Simulation summary

We ran DFT-PBEsol on Ca2MgS3 [P-3m1, no. 164] and found that its unit-cell volume (6 atoms) is 123.8 Å³.